Task: estimate the r²SCAN+rVV10 result for CrP$_4$ [P2$_1$/c, no. 14].
Answer: magnetic moment 2.33 μB per formula unit

Q: What does HSE give for K7LiSc8Cl16F16 [Fmm2]?
A: The magnetic moment is 0.00 μB per formula unit.

Q: What does LDA give for CoTa [P4/mmm, no. 123] (remark: not the ground state)?
A: The magnetic moment is 0.22 μB per formula unit.

Task: estimate the r²SCAN+U+rVV10 result for PuCo$_2$I$_8$ [P$\bar{1}$, no. 2].
Answer: magnetic moment 10.00 μB per formula unit

Task: estimate the revTPSS result for NbVO$_4$ [Cmmm, no. 65] (remark: other calculations of this phase find no net moment).
Answer: magnetic moment 1.87 μB per formula unit

Task: estimate the GGA-PBEsol result for RhTe [P$\bar{3}$m1, no. 164].
Answer: magnetic moment 0.00 μB per formula unit

Task: estimate the GGA-PBE result for NdN [Fm$\bar{3}$m, no. 225] (remark: other calculations of this phase find no net moment).
Answer: magnetic moment 2.99 μB per formula unit

Task: estimate the r²SCAN result for Cs2ZnO2 [I4/mmm].
Answer: magnetic moment 0.00 μB per formula unit

Task: estimate the GGA-PBEsol result for Zr15WO9N16 [R3].
Answer: magnetic moment 0.00 μB per formula unit

Task: estimate the r²SCAN+rVV10 result for CaPd2Ge2 [I4/mmm].
Answer: magnetic moment 0.00 μB per formula unit

Task: estimate the GGA-PBEsol result for Fe7Ir [P4/mmm].
Answer: magnetic moment 17.44 μB per formula unit

Q: What does v2-sregTM give for InFe$_2$Sc [Fm$\bar{3}$m, no. 225] (remark: another spin order may be lower)?
A: The magnetic moment is 3.72 μB per formula unit.

Task: estimate the PBEsol+U result for CrAgS$_2$ [P$\bar{3}$m1, no. 164] (remark: another spin order may be lower).
Answer: magnetic moment 3.0 μB per formula unit

Q: What does r²SCAN give for Pt$_4$Fe$_3$Mo [Pmma, no. 51]?
A: The magnetic moment is 9.48 μB per formula unit.

Task: estimate the r²SCAN+rVV10 result for Sb$_3$AsTe$_6$ [P2$_1$/m, no. 11].
Answer: magnetic moment 0.00 μB per formula unit

Q: What does r²SCAN give for PdLa$_8$Ge$_5$ [I$\bar{4}$, no. 82]?
A: The magnetic moment is 0.00 μB per formula unit.

Task: estimate the PBEsol+U+D3(BJ) result for VRuBi$_2$O$_6$ [P4/mmm, no. 123] (remark: doubtful; another spin order may be lower).
Answer: magnetic moment 0.71 μB per formula unit

Q: What does r²SCAN give for LiNaB$_2$O$_4$ [I$\bar{4}$, no. 82]?
A: The magnetic moment is 0.00 μB per formula unit.

Task: estimate the LDA result for Ir$_3$CeB [Pm$\bar{3}$m, no. 221].
Answer: magnetic moment 0.00 μB per formula unit

Q: What does r²SCAN give for Nb$_3$CeO$_9$ [I4mm, no. 107]?
A: The magnetic moment is 0.00 μB per formula unit.

Q: What does r²SCAN give for Ga$_8$S$_9$ [P$\bar{3}$m1, no. 164]?
A: The magnetic moment is 0.00 μB per formula unit.

Task: estimate the r²SCAN0 result for MgLiSbO$_4$ [I$\bar{4}$, no. 82].
Answer: magnetic moment 0.00 μB per formula unit

Task: estimate the HSE result for MgPb$_2$F$_6$ [P4$_2$/mnm, no. 136].
Answer: magnetic moment 0.00 μB per formula unit

Task: estimate the r²SCAN+U result for NbMn$_2$Ni$_3$O$_8$ [C2/m, no. 12].
Answer: magnetic moment 7.0 μB per formula unit